DFT results

Formula; Symmetry; Case; Functional; Result
monoclinic Li2CoSn5 intermetallic; C2, monoclinic; double counting: fixed, bands: pbesol, kelvin: 600; PBEsol+DMFT at 600 K with a fixed double counting; minimum of the magnetic-ion character at the VBM and at the CBM (DMFT, 0 if gapless or if the gap is set by a wide band) 0.00 %
YCo2Cu3; Pmma; u: 7.8, j: 0.93, double counting: fixed, bands: r2scan, kelvin: 600; r2SCAN+DMFT at 600 K with U = 7.8 eV, J = 0.93 eV and a fixed double counting; minimum of the magnetic-ion character at the VBM and at the CBM (DMFT, 0 if gapless or if the gap is set by a wide band) 0.00 %
rhombohedral Nb3V2Mn7 intermetallic; R3m, rhombohedral; double counting: fixed, bands: r2scan, kelvin: 600; r2SCAN+DMFT at 600 K with a fixed double counting; minimum of the magnetic-ion character at the VBM and at the CBM (DMFT, 0 if gapless or if the gap is set by a wide band) 0.00 %
β-Mn2V2O7; -; -; r2SCAN+DMFT at 600 K; minimum of the magnetic-ion character at the VBM and at the CBM (DMFT, 0 if gapless or if the gap is set by a wide band) 2 %
orthorhombic magnesium iron oxide MgFe4O5; C222_1, orthorhombic; -; PBEsol+DMFT at 600 K; minimum of the magnetic-ion character at the VBM and at the CBM (DMFT, 0 if gapless or if the gap is set by a wide band) 0.00 %
Ti4Mn3Pt; Pmmm; -; PBEsol+DMFT at 600 K with a fixed double counting; "minimum of the magnetic-ion character at the VBM and at the CBM (DMFT, 0 if gapless or if the gap is set by a wide band) 0.00 %; DMFT lasting moment m averaged over the Mn sites 0.32 Bohr magnetons"
hexagonal MnPd5 intermetallic; P-62m, hexagonal; double counting: fixed, kelvin: 600; r2SCAN+DMFT at 600 K with a fixed double counting; minimum of the magnetic-ion character at the VBM and at the CBM (DMFT, 0 if gapless or if the gap is set by a wide band) 0.00 %
Ba3Ru2O7; I4/mmm; j: 0.2, double counting: following, bands: r2scan, kelvin: 600; r2SCAN+DMFT at 600 K with J = 0.2 eV; minimum of the magnetic-ion character at the VBM and at the CBM (DMFT, 0 if gapless or if the gap is set by a wide band) 0.00 %
tetragonal CaCoSiH; P4/nmm, tetragonal; double counting: fixed, bands: pbesol, kelvin: 600; PBEsol+DMFT at 600 K with a fixed double counting; minimum of the magnetic-ion character at the VBM and at the CBM (DMFT, 0 if gapless or if the gap is set by a wide band) 0.00 %
Ni2ScSbO6; R3; -; r2SCAN+DMFT at 600 K; minimum of the magnetic-ion character at the VBM and at the CBM (DMFT, 0 if gapless or if the gap is set by a wide band) 1 %
orthorhombic gadolinium ruthenium oxide GdRuO3; Pnma, orthorhombic; u: 6.5, double counting: following, bands: pbesol, kelvin: 600; PBEsol+DMFT at 600 K with U = 6.5 eV; minimum of the magnetic-ion character at the VBM and at the CBM (DMFT, 0 if gapless or if the gap is set by a wide band) 0.00 %
orthorhombic iron sulfide FeS; Fmmm, orthorhombic; double counting: fixed, bands: r2scan, kelvin: 600; r2SCAN+DMFT at 600 K with a fixed double counting; minimum of the magnetic-ion character at the VBM and at the CBM (DMFT, 0 if gapless or if the gap is set by a wide band) 0.00 %
cubic cobalt nickel silicide Co7NiSi16; Fm-3m, cubic; -; r2SCAN+DMFT at 600 K with a fixed double counting; minimum of the magnetic-ion character at the VBM and at the CBM (DMFT, 0 if gapless or if the gap is set by a wide band) 0.00 %
Ti2NbPd; Fm-3m; double counting: fixed, bands: pbesol, kelvin: 600; PBEsol+DMFT at 600 K with a fixed double counting; minimum of the magnetic-ion character at the VBM and at the CBM (DMFT, 0 if gapless or if the gap is set by a wide band) 0.00 %
Chevrel-phase Mo3S4; -; -; r2SCAN+DMFT at 600 K with a fixed double counting; minimum of the magnetic-ion character at the VBM and at the CBM (DMFT, 0 if gapless or if the gap is set by a wide band) 0.00 %
Mn3GeC; Cmcm; double counting: fixed, bands: r2scan, kelvin: 600; r2SCAN+DMFT at 600 K with a fixed double counting; minimum of the magnetic-ion character at the VBM and at the CBM (DMFT, 0 if gapless or if the gap is set by a wide band) 0.00 %
Ru4ZnSi3; P4/mmm; -; PBEsol+DMFT at 600 K with a fixed double counting; minimum of the magnetic-ion character at the VBM and at the CBM (DMFT, 0 if gapless or if the gap is set by a wide band) 0.00 %
trigonal MnSb2O6; P321, trigonal; -; PBEsol+DMFT at 600 K; minimum of the magnetic-ion character at the VBM and at the CBM (DMFT, 0 if gapless or if the gap is set by a wide band) 0.00 %
hexagonal Mg2RuGa3 intermetallic; P6_3/mmc, hexagonal; -; PBEsol+DMFT at 600 K with a fixed double counting; minimum of the magnetic-ion character at the VBM and at the CBM (DMFT, 0 if gapless or if the gap is set by a wide band) 0.00 %
rhombohedral lanthanum nickel oxide LaNiO3; R-3c, rhombohedral; double counting: following, bands: r2scan, kelvin: 600; r2SCAN+DMFT at 600 K; minimum of the magnetic-ion character at the VBM and at the CBM (DMFT, 0 if gapless or if the gap is set by a wide band) 0.00 %
cubic manganese titanium germanide Mn2TiGe; Fm-3m, cubic; j: 0.95, double counting: fixed, bands: pbesol, kelvin: 600; PBEsol+DMFT at 600 K with J = 0.95 eV and a fixed double counting; minimum of the magnetic-ion character at the VBM and at the CBM (DMFT, 0 if gapless or if the gap is set by a wide band) 0.00 %
Sr2Ti2RuN5; Immm; double counting: fixed, bands: r2scan, kelvin: 600; r2SCAN+DMFT at 600 K with a fixed double counting; minimum of the magnetic-ion character at the VBM and at the CBM (DMFT, 0 if gapless or if the gap is set by a wide band) 0.00 %
monoclinic titanium vanadium nitride Ti6V6N11; C2/m, monoclinic; double counting: following, bands: pbesol, kelvin: 600; PBEsol+DMFT at 600 K; minimum of the magnetic-ion character at the VBM and at the CBM (DMFT, 0 if gapless or if the gap is set by a wide band) 0.00 %
hexagonal molybdenum oxide Mo2O3; P6_322, hexagonal; double counting: following, kelvin: 600; r2SCAN+DMFT at 600 K; minimum of the magnetic-ion character at the VBM and at the CBM (DMFT, 0 if gapless or if the gap is set by a wide band) 0.00 %
hexagonal Mn3Ga; -; -; r2SCAN+DMFT at 600 K with a fixed double counting; minimum of the magnetic-ion character at the VBM and at the CBM (DMFT, 0 if gapless or if the gap is set by a wide band) 0.00 %
orthorhombic barium manganese sulfide Ba2MnS3; Pnma, orthorhombic; -; r2SCAN+DMFT at 600 K with a fixed double counting; minimum of the magnetic-ion character at the VBM and at the CBM (DMFT, 0 if gapless or if the gap is set by a wide band) 27 %
rhombohedral zirconium molybdenum carbide Zr4MoC5; R-3m, rhombohedral; -; r2SCAN+DMFT at 600 K with a fixed double counting; minimum of the magnetic-ion character at the VBM and at the CBM (DMFT, 0 if gapless or if the gap is set by a wide band) 0.00 %
orthorhombic manganese molybdenum oxide MnMo2O4; Ima2, orthorhombic; double counting: following, bands: pbesol, kelvin: 600; PBEsol+DMFT at 600 K; minimum of the magnetic-ion character at the VBM and at the CBM (DMFT, 0 if gapless or if the gap is set by a wide band) 0.00 %
tetragonal TcMn2Os intermetallic; P4/mmm, tetragonal; double counting: fixed, kelvin: 600; PBEsol+DMFT at 600 K with a fixed double counting; minimum of the magnetic-ion character at the VBM and at the CBM (DMFT, 0 if gapless or if the gap is set by a wide band) 0.00 %
zinc-blende MnN; F-43m; double counting: following, bands: pbesol, kelvin: 600; PBEsol+DMFT at 600 K; minimum of the magnetic-ion character at the VBM and at the CBM (DMFT, 0 if gapless or if the gap is set by a wide band) 0.00 %
cubic VFeCoGa intermetallic; F-43m, cubic; -; r2SCAN+DMFT at 600 K with a fixed double counting; minimum of the magnetic-ion character at the VBM and at the CBM (DMFT, 0 if gapless or if the gap is set by a wide band) 0.00 %
rhombohedral Fe3Al2 intermetallic; R-3m, rhombohedral; -; r2SCAN+DMFT at 600 K with a fixed double counting; minimum of the magnetic-ion character at the VBM and at the CBM (DMFT, 0 if gapless or if the gap is set by a wide band) 0.00 %